Crystal  Symmetry  Case  Functional  Four-phonon contribution to the total scattering rate of heat-carrying phonons at 200 K (BTE, r2SCAN+U) [%]  r2SCAN+U BTE phonon MFP at 50% thermal conductivity accumulation at 200 K [nm]
NaAg3Bi2Ni4V6O24  C2/c  temperature: 200  r²SCAN+U  14.7  6.2